With r2SCAN+rVV10, we obtain for Zr₂TiTe₄ (space group C2/m) a largest magnetic moment from the spin density integrated over an atomic sphere of 1.13 μ_B. Calculations on Fe3Sb4O6F6 (space group R3m) with r2SCAN+U yield a largest magnetic moment from the spin density integrated over an atomic sphere of 3.48 μ_B. With r2SCAN+U, we obtain for CsMnHP₃O₁₀ (space group C2) a largest magnetic moment from the spin density integrated over an atomic sphere of 3.36 μ_B. Calculations on Co2Zn3Si (space group Fd-3m) with r2SCAN meta-GGA yield a largest magnetic moment from the spin density integrated over an atomic sphere of 0.62 μ_B. With r2SCAN+U+rVV10, we obtain for vacancy-ordered double perovskite Cs₂WCl₆ a largest magnetic moment from the spin density integrated over an atomic sphere of 1.27 μ_B. Calculations on Fe₃Ir₂Pd (space group P4/mmm) with r2SCAN meta-GGA yield a largest magnetic moment from the spin density integrated over an atomic sphere of 3.30 μ_B. With r2SCAN meta-GGA, we obtain for Nb₄Cr₂Ge₃C₃ (space group C2/c) a largest magnetic moment from the spin density integrated over an atomic sphere of 1.89 μ_B and a ΔE (lowest non-altermagnetic order minus lowest altermagnetic order) of -96 meV per magnetic atom. With r2SCAN+U, we obtain for Ba3Fe2WO9 (space group P-3m1) a largest magnetic moment from the spin density integrated over an atomic sphere of 3.87 μ_B. With r2SCAN+U, we obtain for SrCa₃V₄O₁₂ (space group Pm) a largest magnetic moment from the spin density integrated over an atomic sphere of 0.75 μ_B, an average spin splitting within 1 eV below the valence band maximum of 0.006 eV, a mean spin splitting ⟨ΔEs⟩ of the empty bands (lowest 1 eV) of 0.007 eV and a ΔE (lowest non-altermagnetic order minus lowest altermagnetic order) of 8.4 meV per magnetic atom. With r2SCAN meta-GGA, we obtain for AgMnS₂ (space group P6₃/mmc) a largest magnetic moment from the spin density integrated over an atomic sphere of 3.77 μ_B, an average spin splitting within 1 eV below the valence band maximum of 0.009 eV, a mean spin splitting ⟨ΔEs⟩ of the empty bands (lowest 1 eV) of 0.005 eV, a maximum current spin polarization of 0.0 % and a ΔE (lowest non-altermagnetic order minus lowest altermagnetic order) of -3.3 meV per magnetic atom. Calculations on SrMnAgP (space group P4/nmm) with r2SCAN meta-GGA yield a largest magnetic moment from the spin density integrated over an atomic sphere of 3.56 μ_B. Calculations on Mn₃Si₃O₁₀ (space group C2/c) with r2SCAN+U yield a largest magnetic moment from the spin density integrated over an atomic sphere of 4.22 μ_B, an average spin splitting within 1 eV below the valence band maximum of 0.009 eV, a mean spin splitting ⟨ΔEs⟩ of the empty bands (lowest 1 eV) of 0.009 eV and a ΔE (lowest non-altermagnetic order minus lowest altermagnetic order) of -0.1 meV per magnetic atom.